{"formula": "LaCdSbO", "sg": "P4/nmm", "xc": "HSE", "theoretical min. direct gap [eV]": 1.47, "calculated density [g/cm3]": 7.00, "signed distance to the hull of all other phases (positive above) [meV per atom]": -21}
{"formula": "CsY(SeO₃)₂", "sg": "Pa3̄", "xc": "HSE", "theoretical min. direct gap [eV]": 5.57, "theoretical fundamental gap including spin–orbit effects [eV]": 5.51}
{"formula": "Li2Tl2NpS4", "sg": "C2/m", "xc": "HSE", "theoretical min. direct gap [eV]": 2.44}
{"formula": "CsRbSe₅", "sg": "Cm", "xc": "HSE", "theoretical min. direct gap [eV]": 1.72, "theoretical fundamental gap including spin–orbit effects [eV]": 1.60}
{"formula": "FrRbTe₅", "sg": "Cm", "xc": "r²SCAN+rVV10", "theoretical min. direct gap [eV]": 0.87, "theoretical fundamental gap including spin–orbit effects [eV]": 0.54, "theoretical spin-orbit-corrected direct band-gap energy [eV]": 0.82}
{"formula": "barite-type barium tetrafluoroberyllate", "xc": "HSE", "theoretical min. direct gap [eV]": 10.18}
{"formula": "K3Pm3US8", "sg": "R-3m", "xc": "HSE", "remark": "4f levels left out", "theoretical min. direct gap [eV]": 2.64}
{"formula": "C₁₂H₁₆N₆O₂₀Zn", "sg": "P1̄", "xc": "HSE", "theoretical min. direct gap [eV]": 2.76, "theoretical fundamental gap including spin–orbit effects [eV]": 2.72}
{"formula": "C₁₆H₁₄N₂NiO₅", "sg": "P1̄", "xc": "HSE", "theoretical min. direct gap [eV]": 3.45}
{"formula": "SrAlGeO₃(BO₃)", "sg": "R3̄", "xc": "HSE", "theoretical min. direct gap [eV]": 5.72}
{"formula": "CuRu2O6", "sg": "P42/mnm", "xc": "HSE", "theoretical min. direct gap [eV]": 1.01}
{"formula": "YIn₃N₄", "sg": "Cm", "xc": "HSE", "theoretical min. direct gap [eV]": 1.38, "theoretical fundamental gap including spin–orbit effects [eV]": 1.31}
{"formula": "double perovskite LiLa₂TaO₆", "xc": "HSE", "theoretical min. direct gap [eV]": 5.67, "theoretical fundamental gap including spin–orbit effects [eV]": 5.63, "calculated density [g/cm3]": 7.19, "signed distance to the hull of all other phases (positive above) [meV per atom]": 9}
{"formula": "RuV2O5", "sg": "P2/c", "xc": "HSE", "theoretical min. direct gap [eV]": 1.60, "calculated density [g/cm3]": 5.69}
{"formula": "KBiSn₂Br₈", "sg": "P2/m", "xc": "HSE", "theoretical min. direct gap [eV]": 2.57, "theoretical fundamental gap including spin–orbit effects [eV]": 1.63, "theoretical spin-orbit-corrected direct band-gap energy [eV]": 1.91}